Computed values

Task: estimate the r²SCAN+U and HSE06 result for cubic CaMn3Sn4O12 in No. 204 (remark: has imaginary modes).
Answer: ion-clamped dielectric constant 4.06, optical index n 2.01, linear birefringence 0.000, optical reflectivity at photon energies below E_g 0.113, electronic polarisability 28.7 Å³ per formula unit and highest LO frequency of the IR-active modes 730 cm⁻¹

Task: estimate the r²SCAN result for cubic U4Os7Be6 in No. 229.
Answer: formation energy from the elements -0.2 eV atom⁻¹

Task: estimate the r²SCAN result for monoclinic Ta2Nb7 in No. 12.
Answer: lowest q = 0 optical phonon frequency ν_opt (minus sign if imaginary) 72.51 cm⁻¹

Q: What does GGA-PBEsol give for Y2NiAl4Ge2 in I4/mmm (-2.4% biaxial strain in the (110) plane) (remark: doubtful)?
A: The average DOS within approximately ±0.2 eV of the Fermi level is 0.341 states/eV per atom.

Q: What does r²SCAN give for orthorhombic Y4SiGeS2 in No. 65?
A: The average DOS within approximately ±0.2 eV of the Fermi level is 0.165 states/eV per atom.

Q: What does r²SCAN give for tetragonal Mg2ZnHgS4 in No. 111?
A: The directional harmonic mean hole mass ⟨1/m_h*⟩⁻¹ is 0.602 m₀.

Task: estimate the HSE result for a neutral sodium-on-thallium antisite (NaTl) (next to 5 K, 1 Na and 6 Tl) in rhombohedral K8Na3Tl13 in No. 166 (24-atom cell).
Answer: average DOS within approximately ±0.4 eV of the Fermi level 0.350 states/eV per atom

Q: What does PET-MAD-S 1.6+D3(BJ) (machine-learned potential) give for cubic KNbN2 in No. 227?
A: The cell volume per atom is 21 Å³ per atom.

Q: What does r²SCAN+rVV10 give for Cs2Mg(SCN)4·2H2O in C2/c?
A: The energy above the hull (EAH) is 99 meV/atom, the crystal binding energy relative to isolated atoms is 4.52 eV atom⁻¹ and the ρ_calc is 2.58 g cm⁻³.

Task: estimate the r²SCAN result for orthorhombic CuAlZrS4 in No. 74.
Answer: average Bader charge of Cu 0.61 e, average Bader charge of Al 2.35 e, average Bader charge of Zr 2.20 e and average Bader charge of S -1.29 e

Task: estimate the r²SCAN result for Cs2TiGe3O9 in P63/m (at 600 K).
Answer: cubic anharmonic force as a percentage of the harmonic force at classical thermal displacements 24, percentage contribution of four-phonon processes to the scattering of heat-carrying phonons 25 and percentage contribution of tunneling to thermal conductivity 50

Task: estimate the r²SCAN+U result for O3-NaFeO2 (at 300 K).
Answer: κ_L 12 W m-1 K-1, k_L (no isotope scattering) 12 W m-1 K-1, phonon thermal conductivity for a grain size of 100 nm 8.4 W m-1 K-1, thermal diffusivity α (lattice only) 3.7 mm²/s, constant-volume heat capacity 3.14 MJ/(m³ K) and heat-capacity-weighted relative anharmonic linewidth (% of phonon frequency) 2.4

Task: estimate the GGA-PBEsol result for orthorhombic HfTi2Cu4Si4 in No. 44.
Answer: cell volume per atom 14 Å³ per atom

Q: What does r²SCAN with spin–orbit coupling give for monoclinic RhBi2 in No. 14 (remark: The undoped crystal's own electrons and holes change the coefficient by 10 μV/K or more up to 10²⁰ per cm³ at 300 K, up to 10²¹ at 600 K and up to 10²¹ at 900 K, and the second set's often at heavier doping and lower temperature too. Those values, of which some even have their sign reversed, hang on the overlap, and on giving electrons and holes the same relaxation time. HSE06 gives these bands no gap)?
A: The Seebeck coefficient α without doping (third most conductive axis, T = 300 K) is 61 μV/K, the Seebeck coefficient α without doping (third most conductive axis, T = 600 K) is 19 μV/K and the Seebeck coefficient α without doping (third most conductive axis, T = 900 K) is -17 μV/K.

Task: estimate the GFN1-xTB (tight binding) result for trigonal W4S3Se5 in No. 156 (remark: doubtful: it relaxed to a cell whose proportions differ from the given one's by over 8%).
Answer: lowest q = 0 optical phonon frequency ν_opt (minus sign if imaginary) 15.62 cm⁻¹

Q: What does r²SCAN give for monoclinic IrInS4 in No. 10?
A: The bulk modulus B is 71 GPa.

Q: What does HSE give for rhombohedral Hf2ZrC2 in No. 166?
A: The average DOS within approximately ±0.2 eV of the Fermi level is 0.408 states/eV per atom.

Task: estimate the HSE result for tetragonal Ga2GeSe in No. 122.
Answer: computed smallest valence-to-conduction band separation at the same k-point 1.10 eV, ρ_calc 5.03 g cm⁻³ and signed distance to the hull of all other phases (positive above) -1 meV/atom

Q: What does HSE give for monoclinic ScInSe3 in No. 10?
A: The computed lowest direct bandgap is 0.917 eV and the directional harmonic mean hole mass ⟨1/m_h*⟩⁻¹ is 0.839 m₀.

Q: What does r²SCAN give for orthorhombic Sc6PdGa2 in No. 71?
A: The plasma frequency ω_p is 1.74 eV, the root mean square (RMS) electron velocity on the Fermi surface is 2.04 ×10⁵ m/s, the ρ_0λ product is 38.0 ×10⁻¹⁶ Ω m², the lowest plasma frequency ω_p is 1.07 eV, the largest intraband plasma frequency is 2.44 eV and the ρλ along the most favorable axis is 24.0 ×10⁻¹⁶ Ω m².

Task: estimate the MACE-MPA-0+D3(BJ) (machine-learned potential) result for Sr3HfSnO7 in I4mm (remark: without LO-TO splitting).
Answer: highest phonon wavenumber at q = 0 (without LO–TO splitting) 717 cm⁻¹

Task: estimate the r²SCAN+U+rVV10 result for monoclinic VOBrCl in No. 5.
Answer: computed smallest valence-to-conduction band separation at the same k-point 1.87 eV

Q: What does r²SCAN give for Mn4Se3S2 in C2/m?
A: The modulus of elasticity in shear is 32.0 GPa, the E-modulus is 81.1 GPa, the Poisson ratio is 0.26, the ρ_calc is 4.86 g cm⁻³, the B is 56.3 GPa and the universal anisotropy is 0.23.

Task: estimate the r²SCAN result for tetragonal V5CoPb2 in No. 115 (remark: doubtful: the average over energy may be far from the value at the Fermi level itself, and can even change the other way).
Answer: average DOS within approximately ±0.2 eV of the Fermi level 0.857 states/eV per atom

Q: What does Boltzmann equation in r²SCAN give for tetragonal BaSnP in No. 129?
A: The proportion of κ_L due to wave-like phonon tunnelling at 300 K (Boltzmann equation, r2SCAN) is 6.94 % and the ⟨Γ/ω⟩ (phonon BTE, r2SCAN, 300 K) is 5.79 %.

Task: estimate the r²SCAN+rVV10 shifted to the HSE06 gap result for monoclinic HfSnS4 in No. 12.
Answer: refractive index at 589 nm for light polarized at 38° to a 2.69, refractive index along the b axis at 589 nm 3.29 and principal index of refraction at λ = 589 nm with vibration direction 10° from c 3.56

Task: estimate the r²SCAN result for orthorhombic RbNbV2O8 in No. 62.
Answer: occupation n_4p per Rb atom 6.0, rubidium 4p band centre (filled states only, valence band top at zero) -8.08 eV, occupation n_4d per Nb atom 2.4, niobium 4d band centre (filled states only, valence band top at zero) -3.62 eV, occupation n_3d per V atom 2.9 and vanadium 3d band centre (filled states only, valence band top at zero) -2.81 eV

Task: estimate the r²SCAN result for monoclinic Ca2SiF8 in No. 12 (at 300 K).
Answer: κ_L 4.0 W m-1 K-1, k_L (no isotope scattering) 4.0 W m-1 K-1, phonon thermal conductivity for a grain size of 100 nm 3.4 W m-1 K-1, thermal diffusivity α (lattice only) 1.5 mm²/s and constant-volume heat capacity 2.67 MJ/(m³ K)

Task: estimate the r²SCAN result for cubic La2MgPb in No. 225 (remark: doubtful: the average over energy may be far from the value at the Fermi level itself, and can even change the other way).
Answer: average DOS within approximately ±0.4 eV of the Fermi level 0.806 states/eV per atom

Task: estimate the r²SCAN result for monoclinic Y5B in No. 14 (remark: the magnetic order is undecided).
Answer: magnetic moment per atom 0.1 μB per atom

Q: What does r²SCAN+rVV10 give for a ruthenium (0001) coating on Hf-terminated hafnium diboride (0001)?
A: The ideal work of separation (W_sep) is 5.71 J m⁻², the work of adhesion (capped at twice the metal surface energy) is 5.71 J m⁻², the θ_c is 41 deg and the interface spacing is 2.36 Å.

Task: estimate the r²SCAN+rVV10 with HSE06 band edges result for BaCu2O2 (001) on gallium phosphide (110).
Answer: band offset VBM(film) − VBM(substrate) 0.0960 eV and band offset CBM(film) − CBM(substrate) 0.468 eV